DFT results

Formula, Symmetry, System, Theory, Result
Rb2NpI4Br2, "C2/m, No. 12", -, r2SCAN+rVV10, m(Np) 3.01 μ_B; m(I) -0.04 μ_B; m(Br) -0.03 μ_B
TaNiGa, "P31m, No. 157", "Ge substitutional on Ga, substituted fraction x = 1/9", r2SCAN, ΔE_sub 0.31 eV